Computed values

monoclinic BiSbI6 (C2)
functional: r2SCAN+rVV10
electron effective mass m* (in-plane): 0.70 m_0
m_e* (DOS): 1.6 m_0
N_c at 300 K: 5.1e+19 cm^-3
energy separation between the two lowest conduction bands: 0.09 eV
m_h*: 1.6 m_0
in-plane m_h*: 1.7 m_0

MgSnGe2Cl8 (P-1)
functional: r2SCAN+rVV10
electron effective mass m* (in-plane): 1.3 m_0
m_e* (DOS): 1.6 m_0
N_c at 300 K: 5.3e+19 cm^-3
energy separation between the two lowest conduction bands: 0.16 eV
m_h*: 1.5 m_0
in-plane m_h*: 1.4 m_0

monoclinic niobium trisulphide (P2_1/c)
functional: r2SCAN+rVV10
electron effective mass m* (in-plane): 0.44 m_0
m_e* (DOS): 1.2 m_0
N_c at 300 K: 3.5e+19 cm^-3
energy separation between the two lowest conduction bands: 0.00 eV
m_h*: 2.2 m_0
in-plane m_h*: 2.5 m_0

monoclinic diindium pentatelluride (C2/m)
functional: r2SCAN+rVV10
electron effective mass m* (in-plane): 0.44 m_0
m_e* (DOS): 0.37 m_0
N_c at 300 K: 5.7e+18 cm^-3
energy separation between the two lowest conduction bands: 0.32 eV
m_h*: 0.41 m_0
in-plane m_h*: 0.36 m_0

monoclinic C3H3AgN2O3S (P2_1/c)
functional: r2SCAN+rVV10
electron effective mass m* (in-plane): 1.6 m_0
m_e* (DOS): 1.8 m_0
N_c at 300 K: 5.9e+19 cm^-3
energy separation between the two lowest conduction bands: 0.00 eV
m_h*: 20 m_0
in-plane m_h*: 14 m_0

rhombohedral NbHTe2 (R3m)
functional: r2SCAN+rVV10
electron effective mass m* (in-plane): 0.50 m_0
m_e* (DOS): 1.6 m_0
N_c at 300 K: 5.3e+19 cm^-3
energy separation between the two lowest conduction bands: 0.92 eV
m_h*: 0.61 m_0
m*_DOS,h: 1.9 m_0

monoclinic PbInSe2Br (P2_1/m)
functional: r2SCAN+rVV10
electron effective mass m* (in-plane): 0.35 m_0
m_e* (DOS): 0.76 m_0
N_c at 300 K: 1.7e+19 cm^-3
energy separation between the two lowest conduction bands: 0.40 eV
m_h*: 0.48 m_0
in-plane m_h*: 0.33 m_0

triclinic Zr(NH3)F4 (P-1)
functional: r2SCAN+rVV10
electron effective mass m* (in-plane): 4.3 m_0
m_e* (DOS): 7.5 m_0
N_c at 300 K: 5.1e+20 cm^-3
energy separation between the two lowest conduction bands: 0.14 eV
m_h*: 2.3 m_0
in-plane m_h*: 2.4 m_0